First-principles data

compound	space group	system	theory	result
ZrAuIn	P63/mmc	-	DFT-r2SCAN	calculated band gap E<sub>g</sub> 0.00 eV
Sb<sub>8</sub>Se<sub>9</sub>	R-3m, No. 166	+2% (0001) biaxial strain	DFT-HSE06	calculated band gap E<sub>g</sub> 0.00 eV
Sr<sub>3</sub>Pd<sub>4</sub>Ge<sub>4</sub>	Immm, No. 71	-	DFT-r2SCAN	SC gap 0.099 meV; relative spread of the superconducting gap 140 %; λ<sub>L</sub> 62 nm; SC coherence length (ξ) 770 nm; phonon-enhanced Sommerfeld coefficient 17 mJ/(K² mol of formula units); Fermi-level density of states g(E<sub>F</sub>) summed over spin 0.43 per eV per atom
Hf4CoP	P4/mcc	-	DFT-r2SCAN	percentage change in lattice constant a for a volume change of 1% 0.29; Δc/c<sub>0</sub> in percent at a ΔV/V<sub>0</sub> of 1% 0.41